First-principles data

With r²SCAN, we obtain for Au₇Pt₅Sr in Imm2, No. 44 an absorption of a small sphere in water (400 to 700 nm) of 20 μm²/μm³ and an absorption of a small sphere in water (700 to 1350 nm) of 4.9 μm²/μm³.
With r²SCAN, we obtain for CoMo₂TiP₄ in P-3m1, No. 164 an absorption of a small sphere in water (400 to 700 nm) of 12 μm²/μm³ and an absorption of a small sphere in water (700 to 1350 nm) of 5.2 μm²/μm³.
Calculations on InAuAg₂Mg₂Sc₂ in P-4m2, No. 115 with r²SCAN yield an absorption of a small sphere in water (400 to 700 nm) of 22 μm²/μm³ and an absorption of a small sphere in water (700 to 1350 nm) of 6.0 μm²/μm³.
With r²SCAN, we obtain for MoScB₂ in Pmc2₁, No. 26 an absorption of a small sphere in water (400 to 700 nm) of 12 μm²/μm³ and an absorption of a small sphere in water (700 to 1350 nm) of 4.1 μm²/μm³.
With r²SCAN, we obtain for Ir₃NiSc₂Si₄ in P-4m2, No. 115 an absorption of a small sphere in water (400 to 700 nm) of 19 μm²/μm³ and an absorption of a small sphere in water (700 to 1350 nm) of 5.4 μm²/μm³.
With r²SCAN, we obtain for RuLaAsO in P4/nmm, No. 129 an absorption of a small sphere in water (400 to 700 nm) of 14 μm²/μm³ and an absorption of a small sphere in water (700 to 1350 nm) of 2.9 μm²/μm³.
With r²SCAN, we obtain for MgMoRh2 in P4/mmm an absorption of a small sphere in water (400 to 700 nm) of 11 μm²/μm³ and an absorption of a small sphere in water (700 to 1350 nm) of 3.7 μm²/μm³.
With r²SCAN, we obtain for Ag₅Mg₆ in Immm, No. 71 an absorption of a small sphere in water (400 to 700 nm) of 15 μm²/μm³ and an absorption of a small sphere in water (700 to 1350 nm) of 2.0 μm²/μm³.
Calculations on TaCu5Zn4 in P4/mmm with r²SCAN yield an absorption of a small sphere in water (400 to 700 nm) of 24 μm²/μm³ and an absorption of a small sphere in water (700 to 1350 nm) of 1.7 μm²/μm³.
Calculations on ZrHf₂P in Cmcm, No. 63 with r²SCAN yield an absorption of a small sphere in water (400 to 700 nm) of 14 μm²/μm³ and an absorption of a small sphere in water (700 to 1350 nm) of 4.4 μm²/μm³.
Calculations on Pt₄LaB in P6/mmm, No. 191 with r²SCAN yield an absorption of a small sphere in water (400 to 700 nm) of 14 μm²/μm³ and an absorption of a small sphere in water (700 to 1350 nm) of 4.1 μm²/μm³.
Calculations on Ga₃AuCu₁₂ in P4/mmm, No. 123 with r²SCAN yield an absorption of a small sphere in water (400 to 700 nm) of 25 μm²/μm³ and an absorption of a small sphere in water (700 to 1350 nm) of 1.5 μm²/μm³.
With r²SCAN, we obtain for PdNiTi in C2/m, No. 12 an absorption of a small sphere in water (400 to 700 nm) of 8.2 μm²/μm³ and an absorption of a small sphere in water (700 to 1350 nm) of 5.3 μm²/μm³.
With r²SCAN, we obtain for Ni₄La₃Si₂ in C2/m, No. 12 an absorption of a small sphere in water (400 to 700 nm) of 17 μm²/μm³ and an absorption of a small sphere in water (700 to 1350 nm) of 5.8 μm²/μm³.
Calculations on SrMgPt2Al2 in P-3m1 with r²SCAN yield an absorption of a small sphere in water (400 to 700 nm) of 26 μm²/μm³ and an absorption of a small sphere in water (700 to 1350 nm) of 3.2 μm²/μm³.
Calculations on HfMoSi in Pnma with r²SCAN yield an absorption of a small sphere in water (400 to 700 nm) of 11 μm²/μm³ and an absorption of a small sphere in water (700 to 1350 nm) of 4.9 μm²/μm³.
Calculations on Ru₂EuSi₂ in I4/mmm, No. 139 with r²SCAN yield an absorption of a small sphere in water (400 to 700 nm) of 18 μm²/μm³ and an absorption of a small sphere in water (700 to 1350 nm) of 7.6 μm²/μm³.
Calculations on ScPd₃S₄ in Pm-3n, No. 223 with r²SCAN yield an absorption of a small sphere in water (400 to 700 nm) of 12 μm²/μm³ and an absorption of a small sphere in water (700 to 1350 nm) of 5.0 μm²/μm³.
With r²SCAN, we obtain for Mg3AuGa in C2/m an absorption of a small sphere in water (400 to 700 nm) of 11 μm²/μm³ and an absorption of a small sphere in water (700 to 1350 nm) of 3.1 μm²/μm³.
With r²SCAN, we obtain for NbTiCa₂N₄ in P2/m, No. 10 an absorption of a small sphere in water (400 to 700 nm) of 9.1 μm²/μm³ and an absorption of a small sphere in water (700 to 1350 nm) of 17 μm²/μm³.
With r²SCAN, we obtain for AuLu₂ in Pnma, No. 62 an absorption of a small sphere in water (400 to 700 nm) of 21 μm²/μm³ and an absorption of a small sphere in water (700 to 1350 nm) of 5.9 μm²/μm³.
With r²SCAN, we obtain for RhAu2Zn4 in I4/mmm an absorption of a small sphere in water (400 to 700 nm) of 28 μm²/μm³ and an absorption of a small sphere in water (700 to 1350 nm) of 2.2 μm²/μm³.
Calculations on In₃Au₂RhMg₃ in P-62m, No. 189 with r²SCAN yield an absorption of a small sphere in water (400 to 700 nm) of 16 μm²/μm³ and an absorption of a small sphere in water (700 to 1350 nm) of 3.7 μm²/μm³.
With r2SCAN+rVV10, we obtain for SrCa2Ni in Cmcm an absorption of a small sphere in water (400 to 700 nm) of 37 μm²/μm³ and an absorption of a small sphere in water (700 to 1350 nm) of 7.0 μm²/μm³.